DFT results

r²SCAN+rVV10 with HSE06 band edges gives Sb_Se in AsSe₂ (C2) (Wyckoff site 4c, atomic coordinates 0.03, 0.28, 0.93) an E_ZPL (electron capture, initial charge 0) of 1.08 eV, a relaxation energy for electron capture in charge state 0 of 0.38 eV, a ⟨ħω⟩ (e⁻ capture, initial q = 0) of 15 meV, a lower bound on the Huang–Rhys factor S for electron capture in charge state 0 of 25.6, a classical barrier for nonradiative electron capture in the 0 charge state of 0.33 eV and a photoluminescence peak energy for radiative recombination of a conduction-band electron with the defect in charge state 0 of 0.70 eV.